* In₂SiSeS₂ in P-1, triclinic: r²SCAN+rVV10 modulus of rigidity 9.6 GPa, Young's modulus 24.7 GPa, Poisson's coefficient ν 0.29, ρ 4.30 g cm⁻³, bulk modulus (K) 19.4 GPa, universal anisotropy 2.8
* Ba₃La₄O₉ in R3, rhombohedral: r²SCAN calculated E_g (direct) 3.33 eV
* ScInGa₂O₆ in Imm2, orthorhombic: MACE-MPA-0 (machine-learned potential) enthalpy of formation -2.35 eV atom⁻¹
* TiVCo2 in P4/mmm: r²SCAN + SOC spin-only saturation magnetization μ₀M_s 0.69 T
* Mg₂RhSn in P6₃/mmc, hexagonal, substitutional gold impurity at the rhodium site, 1 of 8 replaced: BEEF-vdW electronic DOS in a window of about ±0.4 eV centered on the Fermi energy 0.308 states/eV per atom
* V₂GaSi in P6₃/mmc, hexagonal: DFT-LDA electronic DOS in a window of about ±0.2 eV centered on the Fermi energy 0.822 states/eV per atom
* Sn₂BiAs in R-3m, rhombohedral, 119Sn Mössbauer spectrum: r²SCAN+rVV10 isomer shift at Sn nuclei (CaSnO₃ or SnO₂ standard) 2.61 mm/s, electric quadrupole splitting at the tin nucleus 0.02 mm/s
* Ti₂Ta₂NbC₅(10-110) surface in R3m, rhombohedral: r²SCAN energy of hydrogen adsorption with the regularized-restored SCAN (r²SCAN) functional -0.29 eV, energy of chlorine adsorption with the regularized-restored SCAN (r²SCAN) functional -1.57 eV, r2SCAN adsorption energy of H relative to that of Cl 1.28 eV
* MnIrPtAl in I-4m2, tetragonal: r²SCAN stiffness coefficient c11 320 GPa, stiffness coefficient c12 142 GPa, stiffness coefficient c13 185 GPa, stiffness coefficient c33 284 GPa, stiffness coefficient c44 118 GPa, stiffness coefficient c66 133 GPa
* Ba₃Zn₆Si₄TeO₂₀ in C2/m, monoclinic, hole carriers: r²SCAN + SOC thermopower at room temperature for a doping level of 1e+18 cm⁻³ 670 μV K⁻¹, thermopower at room temperature for a doping level of 1e+19 cm⁻³ 472 μV K⁻¹, thermopower at room temperature for a doping level of 1e+20 cm⁻³ 275 μV K⁻¹, thermopower at room temperature for a doping level of 1e+21 cm⁻³ 86 μV K⁻¹
* BaPt₂In₃ in C2/m, monoclinic: r²SCAN number of 5p electrons per indium atom in filled states 2.2, occupied In 5p band centre relative to E_F -3.19 eV
* La₂Pd₄GaGe₃ in P-4m2, tetragonal: r²SCAN real permittivity ε′ at 633 nm -4.7, absorptive part ε_2 of the complex permittivity for 633 nm light 13
* CoMn(PO₄)₂ in P2₁/m, monoclinic, T = 600 K: r²SCAN+U κ_L ∥ a (within one 100 nm grain) 2.3 W/mK, b-axis lattice thermal conductivity of a single 100 nm grain 3.0 W/mK, intragrain lattice thermal conductivity along c for a grain size of 100 nm 2.4 W/mK
* TlPuSe4 in P4/nbm: r²SCAN+rVV10 in-plane (ab) electron effective mass 1.0 mₑ
* V₂C on a CdS (0001) substrate: r²SCAN with HSE06 band edges (remark: this method failed its lab check) n-type Schottky barrier height 0.10 eV, p-type Schottky barrier height 2.06 eV
* 54R-ZnS in R3m, rhombohedral: r²SCAN number of 3d electrons per zinc atom in filled states 10, zinc 3d band centre (filled states only, valence band top at zero) -6.13 eV, number of 3p electrons per sulfur atom in filled states 5.2, sulfur 3p band centre (filled states only, valence band top at zero) -2.63 eV
* MgZnAl in P-62m, hexagonal: r²SCAN electric field gradient V_zz at Mg -0.18 ×10²¹ V/m², quadrupole asymmetry parameter for magnesium 0.17, magnitude of C_Q(Mg) 0.864 MHz, highest zero-field quadrupole resonance frequency of the Mg nuclei 0.258 MHz, electric field gradient V_zz at Al 0.42 ×10²¹ V/m², quadrupole asymmetry parameter for aluminum 0.31
* MnAuAl in P6₃/mmc, hexagonal: r²SCAN abs(m_spin) on Mn (SOC) 4.01 μ_B
* Rb3CuSi4 in Pmmn: r²SCAN electric field gradient V_zz at Cu -8.54 ×10²¹ V/m², quadrupole asymmetry parameter for copper 0.13, magnitude of C_Q(Cu) 45.4 MHz, highest zero-field quadrupole resonance frequency of the Cu nuclei 22.8 MHz
* elpasolite Rb₂NaBiF₆: r²SCAN B/G 2.02, longitudinal acoustic velocity 3.70 km/s, transverse elastic wave velocity v_t 2.02 km/s, v_m 2.25 km/s, Debye temperature θ_D 255 K, minimum lattice contribution to the thermal conductivity 0.62 W/mK
* K₂S₂ in P-62m, hexagonal: r²SCAN powder SHG coefficient 0.07 pm/V, maximum SHG coefficient d for parallel pump and harmonic polarizations 0.11 pm/V, Miller's rule coefficient Δ 0.009 pm/V
* CaBrCl in P21/m: r²SCAN+rVV10 in-plane electron effective mass 0.82 mₑ, conduction-band density-of-states effective mass 1.7 mₑ, effective density of states for electrons at room temperature 5.8e+19 cm^-3, energy of the next conduction band above the lowest one 0.00 eV, valence-band hole effective mass 1.4 mₑ, in-plane effective mass of holes 2.6 mₑ
* Be2SnF8 in Pbam: r²SCAN (remark: the crystal is unstable) F₂ release energy 5.34 eV per molecule
* NbAu₂ in I4/mmm, tetragonal: r²SCAN N(E_F) including spin-orbit coupling 0.59 per eV per atom